Simulation summary

Li2CdSiSe4 (Pmn21, orthorhombic)
functional: r2SCAN meta-GGA
heat of formation: -1.0 eV/atom

Fe2F5 (P-1)
functional: r2SCAN+U
net spin moment: 0.0 Bohr magnetons per atom

CoSi3P3(0 0 1) surface (P21, monoclinic), top layer Si, then SiP
functional: r2SCAN meta-GGA
outward relaxation of surface Si atoms relative to the slab center: -0.41 angstrom

AgCd2AlSe4 (I-42m, tetragonal)
functional: DFT (PBEsol)
minimum optical phonon frequency ω_min at the Γ point (imaginary modes negative): 33.00 1/cm

CsK2SrCl5 (Immm)
functional: r2SCAN+rVV10 shifted to the HSE06 gap
long-wavelength index of refraction: 1.56
ε_∞: 2.44
refractive index at a wavelength of 589 nm: 1.58
long-wavelength birefringence: 0.011
birefringence Δn at 589 nm: 0.012
V-number: 47

LuScAu2O6 (P2/m)
functional: r2SCAN meta-GGA
remark: doubtful
orientationally averaged electronic relative permittivity ε_r,∞: 6.718
static refractive index n(0) averaged over directions: 2.592

V2O5 (Cmcm, orthorhombic), H interstitial
functional: r2SCAN+rVV10 with HSE06 band edges
remark: further charges may be stable
(+/0) donor level above the valence band: 2.98 eV
(+/0) donor level below the conduction band: 0.72 eV

Hg2SeTe(1 0 0) surface (Pmn21, orthorhombic), t_film = 13.4 Å
functional: DFT (PBEsol)
CBM depth below vacuum: 4.7 eV

C24H16Cl2CuN2O4 (P-1, triclinic)
functional: r2SCAN+rVV10
volume: 11 Å3/atom

Gd4Al4O11 (Pm), (010) surface, ending in half a plane of Gd2O over 2 O, from the bulk band edges
functional: r2SCAN meta-GGA
surface IP: 2.4 eV

Sr4Al6O12Se (I-43m)
functional: r2SCAN meta-GGA
B/G ratio: 2.54
v_l: 6.46 km/s
S-wave velocity V_S: 3.28 km/s
average speed of sound: 3.68 km/s
T_D: 421 K
minimum lattice contribution to the thermal conductivity: 1.1 W/m·K

ScRuSn2 (I4/mmm, tetragonal)
functional: r2SCAN meta-GGA
volume: 20 Å3/atom